{"compound": "P63/mmc InGaO3(10-12) on I4/mmm Na2HgO2(001)", "method": "r²SCAN+rVV10 with HSE06 band edges", "valence offset (film less substrate) [eV]": -2.71, "conduction offset (film less substrate) [eV]": -2.21}
{"compound": "film of BiI3(0001) on Bi2Se3(0001)", "method": "r²SCAN+rVV10 with HSE06 band edges", "valence offset (film less substrate) [eV]": -0.909, "conduction offset (film less substrate) [eV]": 0.871}
{"compound": "P4/nmm CaHBr(001) on F-43m CdS(100)", "method": "r²SCAN+rVV10 with HSE06 band edges", "valence offset (film less substrate) [eV]": -1.53, "conduction offset (film less substrate) [eV]": 1.51}
{"compound": "film of MgF2(100) on CuCrO2(1-102)", "method": "r²SCAN+rVV10 with HSE06 band edges", "valence offset (film less substrate) [eV]": -5.27, "conduction offset (film less substrate) [eV]": 1.10}